With r²SCAN with spin–orbit coupling, we obtain for electrons as charge carriers in monoclinic Ga2 S3 [Cm, no. 8] a 600 K Seebeck coefficient when doped to 1e+18 carriers per cubic centimeter of -555 uV/K, a 600 K Seebeck coefficient when doped to 1e+19 carriers per cubic centimeter of -362 uV/K, a 600 K Seebeck coefficient when doped to 1e+20 carriers per cubic centimeter of -196 uV/K and a 600 K Seebeck coefficient when doped to 1e+21 carriers per cubic centimeter of -72 uV/K. Calculations on hole carriers in β-GaS [P6_3/mmc, no. 194] with HSE06 with spin–orbit coupling yield a 600 K Seebeck coefficient when doped to 1e+18 carriers per cubic centimeter of 577 uV/K, a 600 K Seebeck coefficient when doped to 1e+19 carriers per cubic centimeter of 380 uV/K and a 600 K Seebeck coefficient when doped to 1e+20 carriers per cubic centimeter of 188 uV/K. Calculations on electrons as charge carriers in Hf1 O4 Zr1 [I4_1/a, no. 88] with r²SCAN with spin–orbit coupling yield a 600 K Seebeck coefficient when doped to 1e+18 carriers per cubic centimeter of -643 uV/K, a 600 K Seebeck coefficient when doped to 1e+19 carriers per cubic centimeter of -447 uV/K, a 600 K Seebeck coefficient when doped to 1e+20 carriers per cubic centimeter of -265 uV/K and a 600 K Seebeck coefficient when doped to 1e+21 carriers per cubic centimeter of -149 uV/K. Calculations on electrons as charge carriers in tetragonal As1 Ba1 Bi1 Ca2 [P4mm, no. 99] with r²SCAN with spin–orbit coupling yield a 600 K Seebeck coefficient when doped to 1e+18 carriers per cubic centimeter of -493 uV/K, a 600 K Seebeck coefficient when doped to 1e+19 carriers per cubic centimeter of -306 uV/K, a 600 K Seebeck coefficient when doped to 1e+20 carriers per cubic centimeter of -162 uV/K and a 600 K Seebeck coefficient when doped to 1e+21 carriers per cubic centimeter of -82 uV/K. With HSE06 with spin–orbit coupling, we obtain for electrons as charge carriers in rhombohedral In1 O6 Sb1 Zn2 [R3, no. 146] a 600 K Seebeck coefficient when doped to 1e+18 carriers per cubic centimeter of -403 uV/K, a 600 K Seebeck coefficient when doped to 1e+19 carriers per cubic centimeter of -212 uV/K and a 600 K Seebeck coefficient when doped to 1e+20 carriers per cubic centimeter of -70 uV/K. Calculations on hole carriers in rhombohedral Ca1 Mg1 Te2 [R-3m, no. 166] with r²SCAN with spin–orbit coupling yield a 600 K Seebeck coefficient when doped to 1e+18 carriers per cubic centimeter of 568 uV/K, a 600 K Seebeck coefficient when doped to 1e+19 carriers per cubic centimeter of 372 uV/K, a 600 K Seebeck coefficient when doped to 1e+20 carriers per cubic centimeter of 192 uV/K and a 600 K Seebeck coefficient when doped to 1e+21 carriers per cubic centimeter of 61 uV/K. With r²SCAN with spin–orbit coupling, we obtain for hole carriers in cubic F6 O6 Sb4 Zn3 [I-43m, no. 217] a 600 K Seebeck coefficient when doped to 1e+18 carriers per cubic centimeter of 781 uV/K, a 600 K Seebeck coefficient when doped to 1e+19 carriers per cubic centimeter of 583 uV/K, a 600 K Seebeck coefficient when doped to 1e+20 carriers per cubic centimeter of 384 uV/K and a 600 K Seebeck coefficient when doped to 1e+21 carriers per cubic centimeter of 186 uV/K. Calculations on electrons as charge carriers in tetragonal Cd3 Mg2 S4 Te1 [I-4m2, no. 119] with r²SCAN with spin–orbit coupling yield a 600 K Seebeck coefficient when doped to 1e+18 carriers per cubic centimeter of -376 uV/K, a 600 K Seebeck coefficient when doped to 1e+19 carriers per cubic centimeter of -190 uV/K and a 600 K Seebeck coefficient when doped to 1e+20 carriers per cubic centimeter of -62 uV/K. Calculations on electrons as charge carriers in trigonal C6 Fe1 N6 Sn2 [P-3, no. 147] with HSE06 with spin–orbit coupling yield a 600 K Seebeck coefficient when doped to 1e+18 carriers per cubic centimeter of -758 uV/K, a 600 K Seebeck coefficient when doped to 1e+19 carriers per cubic centimeter of -560 uV/K, a 600 K Seebeck coefficient when doped to 1e+20 carriers per cubic centimeter of -362 uV/K and a 600 K Seebeck coefficient when doped to 1e+21 carriers per cubic centimeter of -172 uV/K. With r²SCAN with spin–orbit coupling, we obtain for hole carriers in triclinic C6H6KNaO7 [P-1, no. 2] a 600 K Seebeck coefficient when doped to 1e+18 carriers per cubic centimeter of 766 uV/K, a 600 K Seebeck coefficient when doped to 1e+19 carriers per cubic centimeter of 568 uV/K, a 600 K Seebeck coefficient when doped to 1e+20 carriers per cubic centimeter of 368 uV/K and a 600 K Seebeck coefficient when doped to 1e+21 carriers per cubic centimeter of 164 uV/K. Calculations on hole carriers in triclinic Cu1 La1 O8 W2 [P-1, no. 2] with HSE06 with spin–orbit coupling yield a 600 K Seebeck coefficient when doped to 1e+18 carriers per cubic centimeter of 742 uV/K, a 600 K Seebeck coefficient when doped to 1e+19 carriers per cubic centimeter of 544 uV/K, a 600 K Seebeck coefficient when doped to 1e+20 carriers per cubic centimeter of 346 uV/K and a 600 K Seebeck coefficient when doped to 1e+21 carriers per cubic centimeter of 151 uV/K. Calculations on electrons in CaZn3(CO3)4 [R32] with HSE06 with spin–orbit coupling yield a 600 K Seebeck coefficient when doped to 1e+18 carriers per cubic centimeter of -650 uV/K, a 600 K Seebeck coefficient when doped to 1e+19 carriers per cubic centimeter of -452 uV/K, a 600 K Seebeck coefficient when doped to 1e+20 carriers per cubic centimeter of -259 uV/K and a 600 K Seebeck coefficient when doped to 1e+21 carriers per cubic centimeter of -99 uV/K. With r²SCAN with spin–orbit coupling, we obtain for holes in chalcopyrite ZnGeP2 [I-42d] a 600 K Seebeck coefficient when doped to 1e+18 carriers per cubic centimeter of 607 uV/K, a 600 K Seebeck coefficient when doped to 1e+19 carriers per cubic centimeter of 410 uV/K, a 600 K Seebeck coefficient when doped to 1e+20 carriers per cubic centimeter of 227 uV/K and a 600 K Seebeck coefficient when doped to 1e+21 carriers per cubic centimeter of 82 uV/K. With HSE06 with spin–orbit coupling, we obtain for electrons as charge carriers in tetragonal Ag1 Cu1 In2 Te4 [I-4, no. 82] a 600 K Seebeck coefficient when doped to 1e+18 carriers per cubic centimeter of -272 uV/K, a 600 K Seebeck coefficient when doped to 1e+19 carriers per cubic centimeter of -116 uV/K and a 600 K Seebeck coefficient when doped to 1e+20 carriers per cubic centimeter of -78 uV/K. With r²SCAN with spin–orbit coupling, we obtain for hole carriers in monoclinic Br2 Pd1 [C2/c, no. 15] (remark: The undoped crystal's own electrons and holes change the coefficient by 10 μV/K or more up to 10¹⁸ per cm³ at 600 K and up to 10¹⁹ at 900 K, and the second set's often at heavier doping and lower temperature too. Those values, of which some even have their sign reversed, hang on the gap, and on giving electrons and holes the same relaxation time. r2SCAN usually makes a gap too narrow. HSE06 gives these bands a gap of 1.84 eV) a 600 K Seebeck coefficient when doped to 1e+18 carriers per cubic centimeter of 626 uV/K, a 600 K Seebeck coefficient when doped to 1e+19 carriers per cubic centimeter of 513 uV/K, a 600 K Seebeck coefficient when doped to 1e+20 carriers per cubic centimeter of 321 uV/K and a 600 K Seebeck coefficient when doped to 1e+21 carriers per cubic centimeter of 154 uV/K. Calculations on holes in MoSeS [P-6m2] with r²SCAN with spin–orbit coupling (remark: The undoped crystal's own electrons and holes change the coefficient by 10 μV/K or more up to 10¹⁸ per cm³ at 600 K and up to 10¹⁹ at 900 K, and the second set's often at heavier doping and lower temperature too. Those values hang on the gap, and on giving electrons and holes the same relaxation time. r2SCAN usually makes a gap too narrow. HSE06 gives these bands a gap of 0.97 eV) yield a 600 K Seebeck coefficient when doped to 1e+18 carriers per cubic centimeter of 529 uV/K, a 600 K Seebeck coefficient when doped to 1e+19 carriers per cubic centimeter of 406 uV/K, a 600 K Seebeck coefficient when doped to 1e+20 carriers per cubic centimeter of 224 uV/K and a 600 K Seebeck coefficient when doped to 1e+21 carriers per cubic centimeter of 84 uV/K. With r²SCAN with spin–orbit coupling, we obtain for electrons as charge carriers in monoclinic Bi2 S1 Te2 [P2_1/m, no. 11] (remark: The undoped crystal's own electrons and holes change the coefficient by 10 μV/K or more up to 10¹⁹ per cm³ at 300 K, up to 10²⁰ at 600 K and up to 10²⁰ at 900 K, and the second set's often at heavier doping and lower temperature too. Those values hang on the gap, and on giving electrons and holes the same relaxation time. r2SCAN usually makes a gap too narrow. HSE06 gives these bands a gap of 0.18 eV) a 600 K Seebeck coefficient when doped to 1e+18 carriers per cubic centimeter of -162 uV/K, a 600 K Seebeck coefficient when doped to 1e+19 carriers per cubic centimeter of -173 uV/K, a 600 K Seebeck coefficient when doped to 1e+20 carriers per cubic centimeter of -175 uV/K and a 600 K Seebeck coefficient when doped to 1e+21 carriers per cubic centimeter of -49 uV/K. Calculations on hole carriers in orthorhombic Sr(OH)2·H2O [Pmc2_1, no. 26] with HSE06 with spin–orbit coupling yield a 600 K Seebeck coefficient when doped to 1e+18 carriers per cubic centimeter of 779 uV/K, a 600 K Seebeck coefficient when doped to 1e+19 carriers per cubic centimeter of 580 uV/K, a 600 K Seebeck coefficient when doped to 1e+20 carriers per cubic centimeter of 383 uV/K and a 600 K Seebeck coefficient when doped to 1e+21 carriers per cubic centimeter of 194 uV/K. Calculations on hole carriers in orthorhombic Ca1 F8 Mg2 Zn1 [Cmmm, no. 65] with HSE06 with spin–orbit coupling yield a 600 K Seebeck coefficient when doped to 1e+18 carriers per cubic centimeter of 832 uV/K, a 600 K Seebeck coefficient when doped to 1e+19 carriers per cubic centimeter of 633 uV/K, a 600 K Seebeck coefficient when doped to 1e+20 carriers per cubic centimeter of 434 uV/K and a 600 K Seebeck coefficient when doped to 1e+21 carriers per cubic centimeter of 235 uV/K. Calculations on electrons as charge carriers in rhombohedral Cu1 N2 Nb1 [R-3m, no. 166] with HSE06 with spin–orbit coupling yield a 600 K Seebeck coefficient when doped to 1e+18 carriers per cubic centimeter of -609 uV/K, a 600 K Seebeck coefficient when doped to 1e+19 carriers per cubic centimeter of -412 uV/K, a 600 K Seebeck coefficient when doped to 1e+20 carriers per cubic centimeter of -226 uV/K and a 600 K Seebeck coefficient when doped to 1e+21 carriers per cubic centimeter of -95 uV/K. With HSE06 with spin–orbit coupling, we obtain for electrons in SrO2 [C2/c] a 600 K Seebeck coefficient when doped to 1e+18 carriers per cubic centimeter of -714 uV/K, a 600 K Seebeck coefficient when doped to 1e+19 carriers per cubic centimeter of -517 uV/K, a 600 K Seebeck coefficient when doped to 1e+20 carriers per cubic centimeter of -328 uV/K and a 600 K Seebeck coefficient when doped to 1e+21 carriers per cubic centimeter of -177 uV/K. Calculations on holes in SrAg2Se2 [P-3m1] with r²SCAN with spin–orbit coupling (remark: The undoped crystal's own electrons and holes change the coefficient by 10 μV/K or more up to 10¹⁸ per cm³ at 900 K, and the second set's often at heavier doping and lower temperature too. Those values hang on the gap, and on giving electrons and holes the same relaxation time. r2SCAN usually makes a gap too narrow. HSE06 gives these bands a gap of 1.39 eV) yield a 600 K Seebeck coefficient when doped to 1e+18 carriers per cubic centimeter of 628 uV/K, a 600 K Seebeck coefficient when doped to 1e+19 carriers per cubic centimeter of 433 uV/K, a 600 K Seebeck coefficient when doped to 1e+20 carriers per cubic centimeter of 257 uV/K and a 600 K Seebeck coefficient when doped to 1e+21 carriers per cubic centimeter of 119 uV/K. With HSE06 with spin–orbit coupling, we obtain for electrons as charge carriers in hexagonal As1 Ba1 Cu1 [P-6m2, no. 187] a 600 K Seebeck coefficient when doped to 1e+18 carriers per cubic centimeter of -27 uV/K, a 600 K Seebeck coefficient when doped to 1e+19 carriers per cubic centimeter of -585 uV/K, a 600 K Seebeck coefficient when doped to 1e+20 carriers per cubic centimeter of -418 uV/K and a 600 K Seebeck coefficient when doped to 1e+21 carriers per cubic centimeter of -220 uV/K. With r²SCAN with spin–orbit coupling, we obtain for hole carriers in triclinic C2H8NNaO6P2 [P-1, no. 2] a 600 K Seebeck coefficient when doped to 1e+18 carriers per cubic centimeter of 723 uV/K, a 600 K Seebeck coefficient when doped to 1e+19 carriers per cubic centimeter of 525 uV/K, a 600 K Seebeck coefficient when doped to 1e+20 carriers per cubic centimeter of 327 uV/K and a 600 K Seebeck coefficient when doped to 1e+21 carriers per cubic centimeter of 135 uV/K.